Simulation summary

r²SCAN gives the Rh contact on GaP(110) with 3 monolayers of Si in between an electron barrier height of 1.50 eV.